Calculated properties

ordered Hf0.5Zr0.5TiN [Amm2, no. 38] / PBEsol / λep 0.386 / mean free path of electrons at 300 K 5.104 nm
AlB2-type zirconium diboride, +1.6% uniaxial strain along [11-20], other dimensions held / r2SCAN / λep 0.131 / mean free path of electrons at 300 K 44.63 nm
Mg2Zn [Fm-3m, no. 225] / PBEsol / λep 0.294 / mean free path of electrons at 300 K 18.56 nm
fcc iridium [Fm-3m, no. 225] / PBEsol / λep 0.397 / mean free path of electrons at 300 K 9.121 nm; vs measured: electron–phonon coupling constant 0.34 (by McMillan's formula)
cubic zirconium mononitride / PBEsol (remark: doubtful) / λep 0.691; vs measured: electron–phonon coupling constant 0.67
L12 TiRh3 / r2SCAN / λep 0.421 / mean free path of electrons at 300 K 7.053 nm
Pt [Fm-3m], -2.4% uniaxial strain along [110], other dimensions held / PBEsol / λep 0.509 / mean free path of electrons at 300 K 6.617 nm; vs measured: unstrained Pt (Fm-3m): electron–phonon coupling constant 0.6 (empirical, from tunnelling, Tc and specific heat)
CaF2-type nickel disilicide / r2SCAN / λep 0.271 / mean free path of electrons at 300 K 14.16 nm
potassium metal [Fm-3m, no. 225] / r2SCAN / λep 0.092 / mean free path of electrons at 300 K 71.37 nm; vs measured: K (Im-3m): electron–phonon coupling constant 0.13 (empirical, from tunnelling, Tc and specific heat)
HfIr3 [Pm-3m, no. 221] / PBEsol / λep 0.381 / mean free path of electrons at 300 K 9.531 nm
purple plague (AuAl2) / r2SCAN / λep 0.352 / mean free path of electrons at 300 K 18.36 nm